{"compound": "tetragonal Hf₂Ni₂Sn", "space_group": "P4/mbm", "method": "DFT (r2SCAN)", "single-crystal elastic constant C11 [GPa]": 245, "single-crystal elastic constant C12 [GPa]": 107, "single-crystal elastic constant C13 [GPa]": 118, "single-crystal elastic constant C33 [GPa]": 214, "single-crystal elastic constant C44 [GPa]": 90.4, "single-crystal elastic constant C66 [GPa]": 78.5}
{"compound": "monoclinic As₂K₂MoO₉", "space_group": "P2₁/c", "method": "DFT (r2SCAN)", "single-crystal elastic constant C44 [GPa]": 10.4, "single-crystal elastic constant C55 [GPa]": 31.7, "single-crystal elastic constant C66 [GPa]": 12.2, "single-crystal elastic constant C15 [GPa]": 2.2, "single-crystal elastic constant C25 [GPa]": -0.6, "single-crystal elastic constant C35 [GPa]": 21.0}
{"compound": "monoclinic C₇H₁₁NO₄", "space_group": "P2₁", "method": "r2SCAN+rVV10", "single-crystal elastic constant C44 [GPa]": 16.7, "single-crystal elastic constant C55 [GPa]": 12.4, "single-crystal elastic constant C66 [GPa]": 7.3, "single-crystal elastic constant C15 [GPa]": 3.1, "single-crystal elastic constant C25 [GPa]": -2.6, "single-crystal elastic constant C35 [GPa]": 9.2}
{"compound": "Y2Cu2O5", "space_group": "C2/m", "method": "DFT (r2SCAN)", "single-crystal elastic constant C44 [GPa]": 133, "single-crystal elastic constant C55 [GPa]": 47.4, "single-crystal elastic constant C66 [GPa]": 32.3, "single-crystal elastic constant C15 [GPa]": 3.3, "single-crystal elastic constant C25 [GPa]": 21.9, "single-crystal elastic constant C35 [GPa]": 38.2}